crystal & space group & functional & result \\
\hline
ZrTa2Ge2Si4 & C222 & r²SCAN & cell volume 280.2 Å³; number of atoms in the cell 18 \\
potassium thallium tin bromide K2Tl2SnBr6 & C2/m, No. 12 & r2SCAN+rVV10 & volume of the unit cell (Z = 2) 807.8 Å³ \\
cesium bismuth gallium bromide Cs2BiGaBr6 & C2/m, No. 12 & rev-vdW-DF2 & unit cell volume 759.2 Å³; number of atoms in the cell 20; volume per atom 37.96 Å³ \\
cubic perovskite CsHgF3 & Pm-3m, No. 221 & r2SCAN+rVV10 & unit cell volume 94.65 Å³; number of atoms in the cell 5 \\
sodium lithium beryllium iodide NaLiBeI4 & I-4, No. 82 & r2SCAN+rVV10 & volume of the conventional unit cell (14 atoms) 519.1 Å³ \\
LuGaO3 & P63/mmc & PBEsol+D3(BJ) & unit cell volume 117.9 Å³; number of atoms in the cell 10 \\
TlSr2ScV2O10 & P-1 & r²SCAN & cell volume V (16 atoms) 231.5 Å³ \\
intermetallic V2MnPd9 & P4/mmm, No. 123 & r2SCAN+rVV10 & cell volume (Z = 1) 173.2 Å³; volume per atom 14.43 Å³ \\